DFT results

r2SCAN meta-GGA run on alpha-Al2O3, Ti-Ge pair (Ti_Al–Ge_Al) finished: lowest energy found relative to the nearest-neighbour configuration for defects 3.85 Å apart in charge state +2 = -0.01 eV
r2SCAN+U shifted to the HSE06 gap run on KMnS2O8 (space group C2/m, monoclinic) finished: direct absorption onset at α = 1 μm⁻¹ = 3.04 eV, theoretical absorption threshold measured from the band-gap energy = 0.04 eV, direct absorption onset at α = 10 μm⁻¹ = 3.73 eV, α_dir(589 nm) = 0.00 per μm, maximum theoretical PV efficiency for a 0.5-micrometer-thick absorber (direct absorption only) = 3.1 %
DFT-LDA run on SrIr2Sn2 (space group P4/nmm) finished: net spin moment = 0.00 μ_B/atom
r2SCAN meta-GGA run on Hf4AlN2S (space group P-6m2, hexagonal) finished: mean Bader effective charge QB of Al = -0.89 e, mean Bader effective charge QB of Hf = 1.60 e, mean Bader effective charge QB of N = -2.01 e, mean Bader effective charge QB of S = -1.50 e